r²SCAN+rVV10 with HSE06 band edges run on Fm-3m LaSb(100) on P42/m PdS(001) (remark: this method failed a lab check: a barrier's change between two metals on one substrate) finished: electron barrier = -0.24 eV, hole barrier = 1.12 eV
r²SCAN with HSE06 band edges run on ZrCu5 on 4H-SiC(000-1) (remark: this method failed its lab check) finished: electron barrier = 1.71 eV, hole barrier = 1.43 eV
r²SCAN with HSE06 band edges run on Bi/AlN(10-10) (remark: this method failed its lab check) finished: electron barrier = 2.81 eV, hole barrier = 2.80 eV
r²SCAN+rVV10 with HSE06 band edges run on cubic Fe(110) on top of cubic RuSi(110) (remark: this method failed a lab check: a barrier's change between two metals on one substrate) finished: electron barrier = 0.441 eV, hole barrier = 0.256 eV
r²SCAN+rVV10 with HSE06 band edges run on antifluorite Rh2P(100) on top of cubic NaCl(100), fit 2 (remark: this method failed a lab check: a barrier's change between two metals on one substrate) finished: electron barrier = 1.69 eV, hole barrier = 5.00 eV
r²SCAN with hybrid band edges run on Be0.5Hf0.5O1.29N0.14/4H-SiC insulator-semiconductor interface (remark: a learned potential made the glass; this method failed a lab check: barrier for electrons) finished: electron barrier = 0.90 eV
r²SCAN+rVV10 with HSE06 band edges run on single-layer α-In2Se3 (tetrahedral In down) on a Ru(10-10) electrode (remark: the sheet didn't stay whole; this method failed a lab check: a barrier's change between two contacts, against spectra) finished: electron barrier = 0.334 eV, hole barrier = 1.204 eV
r²SCAN run on tin impurity on the gallium site at the Al(001)/GaAs(001) interface, arsenic-terminated, incorporated dose: 1.56x10^14 at/cm2 (remark: the Fermi level reaches a band edge; an idealized interface; this method failed its lab check on Si and Ge) finished: electron barrier = 0.00 eV, hole barrier = 0.96 eV
r²SCAN+rVV10 with HSE06 band edges run on fcc Al(110) on top of perovskite YScO3(001) (remark: this method failed a lab check: a barrier's change between two metals on one substrate) finished: electron barrier = 3.01 eV, hole barrier = 3.30 eV
r²SCAN+rVV10 with HSE06 band edges run on orthorhombic HfSi2(021) on top of triclinic In4Sn3O12(001) (remark: this method failed a lab check: a barrier's change between two metals on one substrate) finished: electron barrier = -0.40 eV, hole barrier = 3.18 eV
r²SCAN+rVV10 with HSE06 band edges run on Pb(001) on SiC(10−10) (4H structure) finished: electron barrier = 1.67 eV
r²SCAN+rVV10 with HSE06 band edges run on tetragonal TaO2(100) on top of orthorhombic MoO3(100) (remark: this method failed a lab check: a barrier's change between two metals on one substrate) finished: electron barrier = 0.18 eV, hole barrier = 3.02 eV
r²SCAN+rVV10 with HSE06 band edges run on Nb(110) deposited on polar orthorhombic hafnia-type ZrO2(110) finished: electron barrier = 1.48 eV
r²SCAN+rVV10 with HSE06 band edges run on fcc Au(111) on top of orthorhombic CaH2(011) (remark: this method failed a lab check: a barrier's change between two metals on one substrate) finished: electron barrier = 1.57 eV, hole barrier = 2.56 eV
r²SCAN+rVV10 with HSE06 band edges run on Cu3Au(111) deposited on AlN(10−10) finished: electron barrier = 3.20 eV
r²SCAN with HSE06 band edges run on Sr on diamond(110) (remark: this method failed its lab check) finished: electron barrier = 3.88 eV, hole barrier = 1.41 eV